Calculated properties

At the r2SCAN level, Ta3N5 [Cmcm] shows a total magnetic moment of 0.00 μB per formula unit.

According to optB86b-vdW, hexagonal Zr2TeI2 [P6_3/mmc, hexagonal] has a total magnetic moment of 0.00 μB per formula unit.

At the r2SCAN level, rhombohedral Li15Cu8Sb6 [R-3m, rhombohedral] shows a total magnetic moment of 0.00 μB per formula unit.

According to revPBE, AlFeCoNi [I4/mmm] (remark: another spin order may be lower) has a total magnetic moment of 4.35 μB per formula unit.

According to HSE12s, orthorhombic Pt6Ni5P [Immm, orthorhombic] has a total magnetic moment of 7.26 μB per formula unit.

According to TASK, tetragonal ZrTiMoCo [P4mm, tetragonal] (remark: another spin order may be lower) has a total magnetic moment of 0.64 μB per formula unit.

At the r2SCANh level, tetragonal InAlP2 [P-4m2, tetragonal] shows a total magnetic moment of 0.00 μB per formula unit.

According to r2SCAN+U, monoclinic KLa2NiO5 [P2_1/c, monoclinic] (remark: the magnetic order is undecided) has a total magnetic moment of 1.00 μB per formula unit.

At the r2SCAN+rVV10 level, tetragonal Ta2Mo [I4/mmm, tetragonal] shows a total magnetic moment of 0.00 μB per formula unit.

According to PBE, La5Cu3O11 [P4/mmm] has a total magnetic moment of 0.00 μB per formula unit.

At the r2SCAN+rVV10 level, tetragonal Mg2HgZnS4 [I-42m, tetragonal] shows a total magnetic moment of 0.00 μB per formula unit.

According to r2SCAN, trigonal CoPdFe [P-3m1, trigonal] (remark: another spin order may be lower) has a total magnetic moment of 5.06 μB per formula unit.